compound, functional, remark, density of the dielectric [g cm⁻³], high-frequency dielectric constant of the insulator
film of amorphous ZnO0.73N0.18 on 4H-SiC, r²SCAN, a learned potential made the glass, 5.049, 4.873